Simulation summary

M11-L predicts that Zr2AuAg (#25) has a mean density of states in a window of roughly ±0.2 eV centred on EF of 1.099 states/eV per atom and a Fermi velocity averaged over the Fermi surface of 3.086 10⁵ m/s. r²SCAN predicts that Sc4ZrZn5 (#123) (remark: metallic, and in good metals electrons carry most of the heat) has a K/μ of 1.76, a longitudinal speed of sound of 5.35 km s⁻¹, a transverse acoustic velocity of 3.04 km s⁻¹, an average elastic wave velocity vm of 3.38 km s⁻¹, a Debye temperature θD of 381 K and a minimal lattice thermal conductivity (k_min) of 0.91 W/(m K). r²SCAN predicts that Hf10Ga3Sb3 (#189) has an electronic density of states at the Fermi level N(EF) of 0.44 per eV per atom. r2SCAN+U predicts that KMnCl3·2H2O (P-1) has a constant-volume specific heat capacity at 298 K of 0.814 kJ/(kg K). r2SCAN+U gives La2ZnNiO6 (#12) an E_form of -2.55 eV/atom. r2SCAN and r2SCAN+rVV10 gives BaAgAuGeS4 (#5) (remark: signs depend on the cell's orientation) an electronic contribution to the Pockels coefficient r43 of 2.90 pm/V, an electronic contribution to the Pockels coefficient r61 of -0.65 pm/V, an electronic contribution to the Pockels coefficient r32 of 2.53 pm/V, an electronic contribution to the Pockels coefficient r22 of 1.25 pm/V, an electronic contribution to the Pockels coefficient r12 of -0.57 pm/V and an electronic contribution to the Pockels coefficient r41 of -0.07 pm/V. r²SCAN predicts that V6SnAs (#200) has an elastic tensor component C11 of 357 GPa, an elastic tensor component C12 of 104 GPa and an elastic tensor component C44 of 71.8 GPa. r²SCAN gives FeZr4Se8 (#12) a volume per atom of 23.5 Å^3/atom. r2SCAN+U predicts that Mn3O2F4 (#136) (at a temperature of 300 K) has a frequency below which phonons contribute 50% of κL in 100 nm grains of 98 cm-1 and a frequency below which phonons contribute 90% of κL in 100 nm grains of 217 cm-1. r2SCAN+U predicts that Ba2BiCoO6 (#139) has a main component Vzz of the EFG tensor at Ba of -2.07 ×10²¹ V/m², an EFG asymmetry parameter η at the Ba site of 0.18, a magnitude of the Ba quadrupole coupling constant of 11.8 MHz, a highest NQR transition frequency for Ba of 5.93 MHz, a main component Vzz of the EFG tensor at Bi of 27.6 ×10²¹ V/m² and an EFG asymmetry parameter η at the Bi site of 0.07. HSE06 gives GeOSe (#9) a calculated band gap of 2.80 eV. r²SCAN predicts that YCu2GaAl (P4/nmm) has a Drude plasma frequency of 5.92 eV, a root-mean-square Fermi velocity of 7.07 ×10⁵ m/s, a bulk resistivity × electron mean free path of 10.5 ×10⁻¹⁶ Ω m², a smallest intraband plasma frequency of 5.84 eV, a maximum plasma frequency of 5.96 eV and a resistivity–mean free path product along the best axis of 9.83 ×10⁻¹⁶ Ω m². SevenNet-0 (machine-learned potential) predicts that IrAsTe (#31) (-2% (100) biaxial strain) has a lowest q = 0 optical phonon frequency ν_opt (minus sign if imaginary) of 46.24 cm-1. r²SCAN gives Sr3RhSn3 (C2/m) a B0 of 44 GPa. r2SCAN+rVV10 gives YOF (0001) on a phosphorene substrate (remark: this method missed its lab check) a film's static dielectric constant along the surface normal of 11.3. r²SCAN gives ordered Sn0.75Ge0.25Se2 (#5) a volume per atom of 31.5 Å^3/atom. r2SCAN with HSE06 band edges predicts that substitutional carbon on the nitrogen site in Ca4MgSi2N6 (#70) (16f (0.12, 0.49, 0.12), growth conditions giving the lowest defect formation energy) (remark: further charges may be stable) has a defect formation energy with EF halfway between the VBM and CBM of 0.72 eV. r²SCAN gives Sc2Ru2In (#71) a ρλ along the worst axis of 18.4 ×10⁻¹⁶ Ω m². r2SCAN+rVV10 with HSE06 band edges predicts that the rubidium vacancy in RbKS (#62) (at the allowed chemical potentials that minimize its formation energy) (remark: further charges may be stable) has a charge-state 0 formation energy (EF at the VB maximum) of 1.00 eV and a charge-state -1 formation energy (EF at the VB maximum) of 1.93 eV. r2SCAN+rVV10 gives Tl3SnBr6 (R-3) a minimum tin–bromine bond distance d_min of 2.63 angstrom and a minimum thallium–bromine bond distance d_min of 3.16 angstrom. r²SCAN gives CaSiF6 (#148) (anion: F) a reaction energy for hydrolysis to HF of 0.42 eV per H₂O. r2SCAN+rVV10 with HSE06 band edges gives BaMg2Sb2 (0001) with a Cu2HgSiSe4 (110) overlayer a valence-band offset (Cu2HgSiSe4 minus BaMg2Sb2) of -0.541 eV and a conduction-band offset (Cu2HgSiSe4 minus BaMg2Sb2) of -0.667 eV. r²SCAN gives Pd2MoO6 (P42/mnm) a pressure derivative of the band gap of -12.5 meV/GPa, a calculated band-gap deformation potential dE_g/d ln V of 2.41 eV, a calculated derivative of the smallest direct gap with respect to ln V of 3.40 eV, a relative change in magnetic moment per unit volumetric strain, (dM/M)/(dV/V) of 3.64 and a bulk modulus B of 193 GPa. r²SCAN predicts that Sc3AlSi2 (#63) has a B0 of 95 GPa. HSE06 gives UNpN4 (#166) a calculated Eg (one spin channel) of 1.85 eV. r²SCAN predicts that Sr5In2Al3Sn (#187) has a volume per atom of 30.1 Å^3/atom. r²SCAN predicts that non-crystalline Ca0.59Zr0.2Ti0.16P0.05 (remark: a learned potential made the glass; the alloy has partly unmixed; this method failed its lab check) has a thermal conductivity κ at 600 K of 9.42 W/(m K). r²SCAN predicts that ReB3 (#166) (+3% (0001) biaxial strain) has a volume per atom of 9.4 Å^3/atom. r2SCAN+rVV10 gives BiGeTe3 (P21/m) an elastic tensor component C44 of 3.8 GPa, an elastic tensor component C55 of 11.0 GPa, an elastic tensor component C66 of 12.2 GPa, an elastic tensor component C15 of -4.0 GPa, an elastic tensor component C25 of -3.0 GPa and an elastic tensor component C35 of -3.0 GPa. r²SCAN gives VMoAs4 (#8) an elastic tensor component C46 of 15.2 GPa. r²SCAN gives LaRhCuP2 (#119) a minimum copper–phosphorus bond distance d_min of 2.41 angstrom, a minimum rhodium–phosphorus bond distance d_min of 2.41 angstrom and a minimum lanthanum–phosphorus bond distance d_min of 3.13 angstrom. r2SCAN+rVV10 gives Rb2MnTe2 (Ibam) a G-modulus of 7.2 GPa, a Young's modulus of elasticity of 19.2 GPa, a Poisson's ratio of 0.34, a D_calc of 4.12 g cm⁻³, a bulk modulus B of 19.4 GPa and an AU of 1.9.